r2SCAN+U run on Ge2MnO6Zn (C2/c) finished: energy above hull = 21 meV/atom, density = 4.87 g/cm³
r2SCAN run on La2CuZn5 (Cmcm) finished: plasma frequency = 3.22 eV, rms Fermi velocity = 3.29 ×10⁵ m/s, resistivity times mean free path = 16.8 ×10⁻¹⁶ Ω m², lowest plasma frequency = 2.47 eV, highest plasma frequency = 3.78 eV, resistivity times mean free path along best axis = 12.2 ×10⁻¹⁶ Ω m²
dielectric-dependent PBE0 run on Al0.9Hf0.1O1.55 gate dielectric on 4H-SiC (remark: a learned potential made the glass) finished: calculated insulator gap = 7.107 eV
HSE06 run on B3 zinc monoxide finished: complexity factor of the holes in HSE06 = 2.4, hole mass in HSE06, in the lightest direction = 1.59 mₑ, hole mass in HSE06, in the heaviest direction = 1.59 mₑ, least vertical distance from the holes' band to the next, near its edge, in HSE06 = 0.00 eV, assured complexity factor of the holes in HSE06 = 2.4, assured density-of-states mass of the holes in HSE06 = 2.88 mₑ